Calculated properties

Calculations on BaBiPtO6 in P312 with r²SCAN yield a vibrational entropy at 50 K of 30.6 J/(mol K), a vibrational entropy at 100 K of 77.4 J/(mol K), a vibrational entropy at 200 K of 159.3 J/(mol K), a vibrational entropy at 298 K of 225.9 J/(mol K), a vibrational entropy at 600 K of 364.5 J/(mol K) and a vibrational entropy at 1000 K of 474.3 J/(mol K). Calculations on L10 FePt in P4/mmm with r²SCAN yield a vibrational entropy at 50 K of 7.6 J/(mol K), a vibrational entropy at 100 K of 25.0 J/(mol K), a vibrational entropy at 200 K of 52.8 J/(mol K), a vibrational entropy at 298 K of 71.2 J/(mol K), a vibrational entropy at 600 K of 105.2 J/(mol K) and a vibrational entropy at 1000 K of 130.4 J/(mol K). Calculations on Cu2HgSnS4 in Pmn2_1 with r²SCAN yield a vibrational entropy at 50 K of 47.2 J/(mol K), a vibrational entropy at 100 K of 111.2 J/(mol K), a vibrational entropy at 200 K of 212.8 J/(mol K), a vibrational entropy at 298 K of 283.2 J/(mol K), a vibrational entropy at 600 K of 416.8 J/(mol K) and a vibrational entropy at 1000 K of 517.6 J/(mol K). Calculations on MnO(SO4) in Pnma with r2SCAN+U yield a vibrational entropy at 50 K of 5.6 J/(mol K), a vibrational entropy at 100 K of 22.4 J/(mol K), a vibrational entropy at 200 K of 64.4 J/(mol K), a vibrational entropy at 298 K of 103.6 J/(mol K), a vibrational entropy at 600 K of 196.0 J/(mol K) and a vibrational entropy at 1000 K of 277.2 J/(mol K).